Simulation summary

formula; symmetry; theory; remark; max-to-min anisotropy ratio of the phonon thermal conductivity at 300 K from HSE06 BTE calculations; phonon thermal conductivity κph in the direction where it is lowest, from the Boltzmann equation with HSE06 at 300 K [W/(m·K)]; orientationally averaged κph at T = 300 K from the BTE with HSE06 force constants [W/(m·K)]; orientation-averaged phonon thermal conductivity at 300 K for a crystallite size of 20 nm, calculated with the HSE06 hybrid functional [W/(m·K)]
erbium gallium telluride Er2GaTe; Cmcm, no. 63; Boltzmann equation in the hybrid HSE06; "without scattering by electrons; metallic, and in good metals electrons carry most of the heat; the lattice part leaves out scattering by electrons, so may be too high"; 2.40; 2.86; 5.46; 2.12